MgGeO3 (space group R-3c) / r2SCAN meta-GGA / ΔH_f: -2.18 eV per atom [observed: MgGeO3 (phase not stated): formation enthalpy = -1208.3 kJ/mol (298 K)]
NbAlC (space group R3m) / r2SCAN+SOC (remark: doubtful: it includes the strain energy of another functional's geometry) / ΔH_f: -0.34 eV per atom
BaMg3Cd2 (space group P6/mmm) / r2SCAN meta-GGA / ΔH_f: -0.21 eV per atom
Li3YSb2 (space group P-3m1) / DFT (PBE) / ΔH_f: -0.84 eV per atom
Tl2HgSe2O6 (space group R-3m) / r2SCAN meta-GGA / ΔH_f: -0.81 eV per atom
Al5Li2H (space group I-4m2) / r2SCAN meta-GGA / ΔH_f: -0.10 eV per atom
Sn4CaLi4Te7 (space group P21/m) / r2SCAN+rVV10 / ΔH_f: -0.81 eV per atom
CdPbTe2 (space group R-3m) / DFT-LDA (remark: doubtful: it includes the strain energy of another functional's geometry) / ΔH_f: -0.31 eV per atom
TaVW2 (space group P4/mmm) / DFT (PBE) / ΔH_f: -0.03 eV per atom
Si3As2PCl3 (space group P31m) / r2SCAN+rVV10 / ΔH_f: -0.67 eV per atom
Rh2LaAs2 (space group P4/nmm) / DFT (PBE) / ΔH_f: -0.96 eV per atom
NaMnCd3P3 (space group R3m) / r2SCAN+rVV10 / ΔH_f: -0.31 eV per atom
Cd3SbTeSe3I (space group P63mc) / r2SCAN+D4 / ΔH_f: -0.55 eV per atom
Pd3BiO4 (space group Fm-3m) / DFT (PBE) / ΔH_f: -0.56 eV per atom
Nb2CsHO5 (space group I41md) / PBE0 / ΔH_f: -2.32 eV per atom
Ti2Hg2O (space group P-3m1) / r2SCAN meta-GGA / ΔH_f: -1.09 eV per atom